Computed values

Q: What does r²SCAN give for MnPd$_{8}$Al$_{2}$ (space group C2/m)?
A: The single-crystal elastic constant C11 is 247 GPa, the single-crystal elastic constant C12 is 142 GPa, the single-crystal elastic constant C13 is 104 GPa, the single-crystal elastic constant C22 is 221 GPa, the single-crystal elastic constant C23 is 136 GPa and the single-crystal elastic constant C33 is 255 GPa.

Task: estimate the r²SCAN result for SnGe(PO4)2 (space group C2/m).
Answer: single-crystal elastic constant C46 -12.5 GPa

Task: estimate the r²SCAN result for cubic Ca2Sn (space group Fm-3m).
Answer: single-crystal elastic constant C11 69.7 GPa, single-crystal elastic constant C12 14.9 GPa and single-crystal elastic constant C44 20.9 GPa

Task: estimate the r²SCAN result for BaAgSn (space group Imm2).
Answer: single-crystal elastic constant C11 88.8 GPa, single-crystal elastic constant C12 23.0 GPa, single-crystal elastic constant C13 27.7 GPa, single-crystal elastic constant C22 57.6 GPa, single-crystal elastic constant C23 27.4 GPa and single-crystal elastic constant C33 68.5 GPa

Task: estimate the r²SCAN result for Hf$_{3}$NbC$_{4}$ (space group R-3m).
Answer: single-crystal elastic constant C11 533 GPa, single-crystal elastic constant C12 123 GPa, single-crystal elastic constant C13 132 GPa, single-crystal elastic constant C33 524 GPa, single-crystal elastic constant C44 213 GPa and single-crystal elastic constant C14 -13.3 GPa

Q: What does r²SCAN give for Co$_{4}$NiAl$_{5}$ (space group P4/mmm)?
A: The single-crystal elastic constant C11 is 293 GPa, the single-crystal elastic constant C12 is 127 GPa, the single-crystal elastic constant C13 is 124 GPa, the single-crystal elastic constant C33 is 278 GPa, the single-crystal elastic constant C44 is 154 GPa and the single-crystal elastic constant C66 is 153 GPa.

Q: What does r²SCAN give for Zr$_{4}$CoCuAs$_{2}$ (space group Pm)?
A: The single-crystal elastic constant C46 is 13.6 GPa.

Q: What does r²SCAN give for Ni$_{2}$CuAl$_{4}$ (space group R-3m)?
A: The single-crystal elastic constant C11 is 252 GPa, the single-crystal elastic constant C12 is 109 GPa, the single-crystal elastic constant C13 is 72.7 GPa, the single-crystal elastic constant C33 is 253 GPa, the single-crystal elastic constant C44 is 60.7 GPa and the single-crystal elastic constant C14 is -26.4 GPa.